{"formula": "BaHoAgSe3", "sg": "Cmcm", "xc": "r2SCAN+rVV10", "energy separation ΔE to the next valence band [eV]": 0.01}
{"formula": "C8H5MnO3", "sg": "P21/c", "xc": "r2SCAN+rVV10", "energy separation ΔE to the next valence band [eV]": 0.00}